Formula  Space group  Functional  Remark  Result
InAlSe₃  R3c, #161  MACE-MPA-0 (machine-learned potential)  -  unit cell volume (hexagonal axes, 30 atoms) 701.2 Å³
Ca2Mn3O8  C2/m  r2SCAN+U  -  unit cell volume 299.8 Å³; number of atoms in the cell 26; volume per atom 11.53 Å³
K2Be2AsP  P-6m2  PET-OMAD-S (machine-learned potential)  -  unit cell volume 127.4 Å³; number of formula units Z 1
Nb₉O₈N  P4/mmm, #123  r2SCAN meta-GGA  -  unit cell volume (18 atoms) 225.4 Å³
ordered In₀.₅Al₀.₅P₀.₅Sb₀.₅  P3m1, #156  PW91  -  unit cell volume 113.6 Å³; number of atoms in the cell 4
SrPdAg  P6̄m2, #187  DFT-LDA  -  unit cell volume (Z = 1) 68.28 Å³
Hf4TiB5  Immm  r2SCAN meta-GGA  -  unit cell volume 271.6 Å³; number of formula units Z 2; volume per atom 13.58 Å³
CaTiP₂O₆  P2₁, #4  r2SCAN+U  -  unit cell volume (80 atoms) 1025 Å³
FeB-type HfSi  Pnma  r2SCAN+rVV10  -  unit cell volume (8 atoms) 134.5 Å³
MgBe₂ZnSe₂S₂  P2, #3  DFT (PBEsol)  -  unit cell volume 150.1 Å³; number of formula units Z 1
GaCrVO₄  Imma, #74  PBE+U  -  unit cell volume (28 atoms) 301.0 Å³
HfSn₃Se₈  Pm3̄m, #221  r2SCAN meta-GGA  -  unit cell volume 306.8 Å³; number of atoms in the cell 12
LaCo2Ga2  P4/nmm  DFT (PBEsol)  -  unit cell volume 165.9 Å³; number of formula units Z 2; volume per atom 16.59 Å³
ZrTiSe4  P-3m1  DFT-LDA  -  unit cell volume 132.0 Å³; number of atoms in the cell 6
YCoAl  Cmcm, #63  r2SCAN meta-GGA  -  unit cell volume (Z = 8) 427.2 Å³
KHf₂PbO₆  C2/c, #15  r2SCAN meta-GGA  -  unit cell volume 696.7 Å³; number of atoms in the cell 40
La₂TiZnTa₂O₂  P4̄m2, #115  GAM  -  unit cell volume (8 atoms) 172.2 Å³
Pt  Fm3̄m, #225  PET-OMAD-S (machine-learned potential)  -  unit cell volume (4 atoms) 59.99 Å³
NaLuCu2P2  P-3m1  r2SCAN meta-GGA  -  unit cell volume 104.7 Å³; number of atoms in the cell 6; volume per atom 17.45 Å³
LuPtSn  P6̄2m, #189  r2SCAN meta-GGA  -  unit cell volume 187.2 Å³; number of atoms in the cell 9
Cs₂LiInF₆  P3̄m1, #164  r2SCAN meta-GGA  -  unit cell volume 183.8 Å³; number of atoms in the cell 10
Li₂La₃AmSb₂O₁₂  P1, #1  r2SCAN meta-GGA  -  unit cell volume 255.2 Å³; number of atoms in the cell 20
ordered ZrTe₂.₅S₀.₅  Pm, #6  DFT-LDA  -  unit cell volume 210.1 Å³; number of atoms in the cell 8
Cd₅Hg₃S₄Se₄  R3m, #160  DFT (PBE)  -  unit cell volume (hexagonal axes) 1358 Å³; number of formula units Z 3
Hf₃Nb₃C₂N₄  C2/m, #12  PET-OMat-S (machine-learned potential)  -  unit cell volume (Z = 2) 277.3 Å³
1T-PtSe2  P-3m1  vdW-DF-cx  -  unit cell volume (3 atoms) 62.38 Å³; volume per atom 20.79 Å³
ordered Cd₀.₅Zn₀.₅S₀.₅Se₀.₅  P3m1, #156  Stillinger-Weber (force field)  -  unit cell volume (12 atoms) 285.7 Å³
TiIrSi  Pnma, #62  r2SCAN meta-GGA  -  unit cell volume 173.5 Å³; number of atoms in the cell 12
Cu3VTe2Se2  Cmm2  r2SCAN meta-GGA  -  unit cell volume (Z = 2) 379.5 Å³
RuBiFe₂O₆  R3, #146  DFT (PBEsol)  doubtful  unit cell volume (hexagonal axes) 338.7 Å³; number of atoms in the cell 30
In₄AsN₃  Pm3̄m, #221  HSE06 hybrid DFT  -  unit cell volume 121.9 Å³; number of atoms in the cell 8
cubic PbZrO₃  Pm3̄m, #221  optB88-vdW  -  unit cell volume 73.39 Å³; number of formula units Z 1; volume per atom 14.68 Å³